Reported measurements

[measured] Rh0.17Cu0.83: Sommerfeld coefficient = 1.2 mJ/(mol K²)
[measured] TiNi2Sn (Heusler): Sommerfeld coefficient = 6.9 mJ/(mol K²)
[measured] CeOs2 (P63/mmc, MgZn2 type, normal state, extrapolated from above Tc): Sommerfeld coefficient = 22 mJ/(mol K²)
[measured] LaRu2: Sommerfeld coefficient = 42 mJ/(mol K²)
[measured] CeSn3 (AuCu3 type): Sommerfeld coefficient = 53 mJ/(mol K²)
[measured] La: Sommerfeld coefficient = 9.4 mJ/(mol K²)
[measured] Hg (solid, normal state, in magnetic field): Sommerfeld coefficient = 1.8 mJ/(mol K²)
[measured] U2Pt2In (P4/mbm, U3Si2 type): Sommerfeld coefficient = 850 mJ/(mol K²)
[measured] CeNi9Ge4 (C/T at 80 mK, non-Fermi-liquid, still temperature dependent, 0.08 K): Sommerfeld coefficient = 5500 mJ/(mol K²)
[measured] Ti (P63/mmc, α, A3): Sommerfeld coefficient = 3.3 mJ/(mol K²)
[measured] UPt4Au (low-temperature C/T, lowest T or extrapolated to 0 K): Sommerfeld coefficient = 726 mJ/(mol K²)
[measured] LaFe4As12 (Im-3, filled skutterudite, from fit above the Curie temperature): Sommerfeld coefficient = 134 mJ/(mol K²)
[measured] YCu2 (polycrystal): Sommerfeld coefficient = 6.7 mJ/(mol K²)
[measured] CeRhIn5: Sommerfeld coefficient = 400 mJ/(mol K²)
[measured] YBa2Cu2.73Fe0.27O7.13 (tetragonal, superconducting sample, linear region of Cp/T vs T^2): Sommerfeld coefficient = 73 mJ/(mol K²)
[measured] CeCu4Al (P6/mmm, CaCu5 type, electronic cp/T reached below 1 K): Sommerfeld coefficient = 2200 mJ/(mol K²)
[measured] URu2Si2 (I4/mmm, ThCr2Si2 type, paramagnetic state): Sommerfeld coefficient = 180 mJ/(mol K²)
[measured] UNiSn (F-43m, MgAgAs type, low-temperature C/T, lowest T or extrapolated to 0 K): Sommerfeld coefficient = 20 mJ/(mol K²)
[measured] Cr (bcc): Sommerfeld coefficient = 1.4 mJ/(mol K²)
[measured] YbAgGe (P-62m, ZrNiAl type, high-temperature linear coefficient, above magnetic order): Sommerfeld coefficient = 150 mJ/(mol K²)
[measured] HfNi2Al (Heusler): Sommerfeld coefficient = 11 mJ/(mol K²)
[measured] UCu2Ge2 (I4/mmm, ThCr2Si2 type): Sommerfeld coefficient = 26 mJ/(mol K²)
[measured] Pr0.5Ce0.5Pt4Ge12 (polycrystal, filled skutterudite, normal state): Sommerfeld coefficient = 120 mJ/(mol K²)
[measured] PuPd3 (Pm-3m, AuCu3 type): Sommerfeld coefficient = 71 mJ/(mol K²)
[measured] Zn (rough value): Sommerfeld coefficient = 0.59 mJ/(mol K²)
[measured] CeCu2Si2 (sample 1): Sommerfeld coefficient = 830 mJ/(mol K²)
[measured] UCu5.9Al6.1 (I4/mmm, ThMn12 type, approximate, heavy fermion state): Sommerfeld coefficient = 800 mJ/(mol K²)
[measured] UPt3 (polycrystal, normal-state fit including T^2 ln T term): Sommerfeld coefficient = 424 mJ/(mol K²)
[measured] Ag (intercept of C/T against T^2): Sommerfeld coefficient = 0.61 mJ/(mol K²)
[measured] CePt3Si (CePt3B type): Sommerfeld coefficient = 390 mJ/(mol K²)
[measured] V3Si (Pm-3n, A15, non-transforming cubic sample, normal state in 18-19 T field): Sommerfeld coefficient = 58 mJ/(mol K²)
[measured] Sm0.67Y0.33S (gold): Sommerfeld coefficient = 50 mJ/(mol K²)